DFT results

Formula, Space group, Functional, Result
FeP2S2, P21/c, DFT (r2SCAN), unit cell volume 145.7 Å³; number of formula units Z 2; volume per atom 14.57 Å³
Li3SbO4, P2/c, DFT-PBE, volume of the unit cell 157.0 Å³; number of formula units Z 2; volume per atom 9.810 Å³